DFT results

beta-Ca$_{3}$Al$_{2}$N$_{4}$
functional: HSE06
computed minimum direct energy gap: 3.75 eV
computed band gap in the presence of spin-orbit coupling: 3.75 eV

AuCl3 in P21/c, +1% biaxial strain in the (001) plane
functional: rev-vdW-DF2
computed VBM–CBM gap: 1.04 eV

orthorhombic Cs$_{2}$HgClBr$_{3}$ in Immm, -1% (100) biaxial strain
functional: r²SCAN
computed E$_{g}$ (direct): 2.498 eV

monoclinic Na$_{2}$AsInTe$_{4}$ in P2/m
functional: PBEsol
formation energy per atom: -0.43 eV/atom

In(101) on ZrO2(100) (polar orthorhombic hafnia structure)
functional: r2SCAN+rVV10
interfacial distance: 2.28 Å

tetragonal FeAuAl$_{2}$ in P4/mmm
functional: r²SCAN
mean Fe spin magnetic moment including the spin polarization it induces: 1.18 μ_B

tetragonal CoPd$_{4}$Ni$_{2}$Cu in P4mm
functional: MGGAC
DOS near E$_{F}$ (about ±0.2 eV): 0.808 states/eV per atom
electron spin polarization in an energy window around E$_{F}$: -62.69 %
highest spin magnetic moment among all atomic sites: 2.177 μ_B

orthorhombic Sc$_{2}$CuZn$_{3}$ in Pmm2
functional: r²SCAN
N(E$_{F}$): 0.50 per eV per atom

YNi4In6 in I-42m
functional: r²SCAN
average Bader charge of Y: 1.63 e
average Bader charge of Ni: -0.58 e
average Bader charge of In: 0.12 e

orthorhombic BiPO$_{4}$ in Pmn2$_{1}$
functional: r²SCAN
electron effective mass m$_{e}$* along the b direction: 0.54 m_0
effective mass of electrons along the crystallographic c axis: 0.64 m_0
m$_{e}$*[100]: 4.6 m_0

orthorhombic Ba$_{4}$Pt$_{3}$Ag in Pmm2
functional: r²SCAN
electric field gradient (EFG) V$_{zz}$ at silver nuclei: 9.06 ×10²¹ V/m²
asymmetry parameter η of the Ag EFG tensor: 0.61

tetragonal Ti$_{2}$CoGa in P4/mmm
functional: r²SCAN
elastic stiffness constant C$_{11}$: 206 GPa
elastic stiffness constant C$_{12}$: 97.4 GPa
elastic stiffness constant C$_{13}$: 125 GPa
elastic stiffness constant C$_{33}$: 190 GPa
elastic stiffness constant C$_{44}$: 101 GPa
elastic stiffness constant C$_{66}$: 102 GPa

orthorhombic La$_{3}$Ni$_{2}$Rh$_{2}$Ge$_{4}$ in Immm
functional: r²SCAN
La 5d PDOS at E$_{F}$ (states/eV/La atom): 0.72
La 4f PDOS at E$_{F}$ (states/eV/La atom): 0.066
Rh 4d PDOS at E$_{F}$ (states/eV/Rh atom): 0.33
Ni 3d PDOS at E$_{F}$ (states/eV/Ni atom): 0.51
Ge 4s PDOS at E$_{F}$ (states/eV/Ge atom): 0.013
Ge 4p PDOS at E$_{F}$ (states/eV/Ge atom): 0.37

orthorhombic K$_{2}$NaIBr$_{2}$ in Immm
functional: vdW-DF
longitudinal sound velocity v$_{l}$ (polycrystalline): 3.155 km s⁻¹
aggregate shear-wave velocity V$_{S}$: 1.751 km s⁻¹
Debye temperature from elastic constants: 174.3 K

monoclinic TiVMo$_{4}$ in C2/m
functional: r²SCAN
L* (CIELAB colour): 82
redness (a*): -1
CIE 1976 b* coordinate: 1
C*$_{ab}$: 1

tetragonal ScNi$_{2}$Si$_{3}$ in I4/mmm
functional: r²SCAN
saturation magnetization: 0.049 T
spin polarization at the Fermi level: -4 %

HfNbMo6 in P4/mmm
functional: HSE06
DOS near E$_{F}$ (about ±0.2 eV): 0.495 states/eV per atom

monoclinic Hg(SeH)Br in Cm
functional: r2SCAN+rVV10
computed VBM–CBM gap: 1.47 eV

orthorhombic Co$_{4}$Pt in Immm, in the unit cell of Co$_{4}$Ni
functional: PET-OMat-S (machine-learned potential)
minimum optical phonon frequency ω$_{min}$ at the Γ point (imaginary modes negative): 122.7 cm⁻¹

orthorhombic Zr$_{3}$PtO in Cmcm
functional: r²SCAN
average Bader charge of Zr: 1.35 e
average Bader charge of Pt: -2.54 e
average Bader charge of O: -1.52 e

BaGa2As2 in P21/c, N on As's site, site 4e at 0.29 0.11 0.97, in the growth that favours it most
functional: r2SCAN+rVV10 with HSE06 band edges
remark: further charges may be stable
formation energy at the VBM for charge state 0: 1.50 eV
formation energy at the VBM for charge state -1: 2.99 eV
formation energy at the VBM for charge state -2: 4.32 eV
formation energy at the VBM for charge state -3: 6.52 eV
formation energy at the VBM for charge state -4: 7.97 eV

TiCuZn11 in C2/m
functional: r²SCAN
Ti 3d electron count per atom (filled states): 3.3
centroid of the occupied Ti 3d PDOS (E$_{F}$ = 0): -1.16 eV
Cu 3d electron count per atom (filled states): 9.8
centroid of the occupied Cu 3d PDOS (E$_{F}$ = 0): -3.65 eV
Zn 3d electron count per atom (filled states): 10
centroid of the occupied Zn 3d PDOS (E$_{F}$ = 0): -7.85 eV

Y3Ni8Cu in R3m
functional: r²SCAN
average Bader charge of Y: 1.55 e
average Bader charge of Ni: -0.56 e
average Bader charge of Cu: -0.21 e

monoclinic Ga$_{2}$S$_{3}$ in Cc, sulfur on the gallium site, Wyck. 4a, frac. coords. 0 0.07 0
functional: r2SCAN with HSE06 band edges
remark: further charges may be stable
zero-phonon line (ZPL) for electron capture at q = 0: 1.94 eV
Franck–Condon shift for electron capture at charge 0: 0.58 eV
average vibrational quantum for electron capture by a centre of charge 0: 31 meV
lower bound on the Huang–Rhys factor S for electron capture in charge state 0: 18.7
classical CC-diagram barrier to nonradiative electron trapping by a defect of charge 0: 0.80 eV
vertical emission energy for radiative electron capture by the 0 state: 1.36 eV